First-principles data

compound; space group; functional; N(EF) [per eV per atom]
Ni6Pt2Ge; C2/m; r²SCAN; 0.90
SrGa; P-1; r²SCAN; 0.55
PuIBr; C2/m; r2SCAN+rVV10; 0.61
Zr2MnGe2; C2/m; r²SCAN; 0.48
Cu5AgAu4; P4/mmm; r²SCAN; 0.28
V4BC2; Cmcm; r²SCAN; 0.45
Ti8FeNi3; P4/mmm; r²SCAN; 0.76
Cu6Au3Ge; P21/m; r²SCAN; 0.28